V₂Fe₃P₆O₂₄Te in P1 by r2SCAN+U → volume 12 Å³ per atom
Y2MgZn2 in P4/mbm by r²SCAN → interband ε2 (3 eV) 6.0, interband ε2 (5 eV) 6.0
IrBi₂O₅ in C2/c by r²SCAN → largest atomic moment 0.30 μB, magnetisation 0.00 T, lead of parallel spins over the best other order -19 meV per magnetic atom
Co₃TmB₂ in P6/mmm by r²SCAN → shear modulus 144 GPa, Young's modulus 354 GPa, Poisson ratio 0.23, density 9.69 g/cm³, hydrostatic bulk modulus 218 GPa, universal anisotropy index 0.10
TaNi3 in P21/m by r2SCAN+rVV10 → energy of formation -0.3 eV per atom
B₂O₃-II, holes by r2SCAN with spin–orbit coupling → highest power factor over relaxation time (300 K) 26 ×10¹⁰ W/(m K² s), highest power factor over relaxation time (600 K) 48 ×10¹⁰ W/(m K² s), highest power factor over relaxation time (900 K) 55 ×10¹⁰ W/(m K² s)
WNb₂Si₆ in C222 by AM05 (remark: doubtful: it includes the strain energy of another functional's geometry) → energy of formation -0.6 eV per atom
Zn₂Ag₂TeO₆ in C2/m, (010) facet, 13.8 Å thin film by MACE-MPA-0 (machine-learned potential) → surface energy 0.5 J/m²
Pd₂RbCs₃Te₂Se₂ in P1 by PBEsol → hole mass (harmonic mean over directions) 1.055 m_e, shear modulus (Hill average) 7.99 GPa, Young's modulus (Hill average) 21.64 GPa, highest zone-centre vibration of the computed cell 219.1 cm⁻¹, energy of mixing from Cs3RbPd2Te4 and Cs3RbPd2Se4 in the C2 structure 13.22 meV/atom, Poisson's ratio (Hill average) 0.354
Y2TiZnAs2O2 in P-4m2 by r²SCAN → energy of formation -2.1 eV per atom
LaBS₃ in C2/m by r²SCAN → electrons per atom (filled shells, La 5d) 1.6, electrons per atom (filled shells, La 4f) 0.2, band centre from the valence band top (filled shells, La 4f) -1.51 eV, electrons per atom (filled shells, B 2p) 2.3, electrons per atom (filled shells, S 3p) 4.5, band centre from the valence band top (filled shells, S 3p) -2.61 eV
AlAuSr in P6₃/mmc by r²SCAN → permittivity at 633 nm (ε1) -12, permittivity at 633 nm (ε2) 7.8
K4CaPu3O8 in R-3m by r²SCAN → volume 17 Å³ per atom
Pd₃Zr₃Sb₄ in I4̄3d, (100) facet by r2SCAN+rVV10 (remark: may be polar) → surface energy 1.5 J/m²
AlZn₂Rh₄Zr in P4/mmm by r²SCAN → resistivity times mean free path along worst axis 21.1 ×10⁻¹⁶ Ω m²
CuTiB in Cmcm by r²SCAN → energy of formation -0.6 eV per atom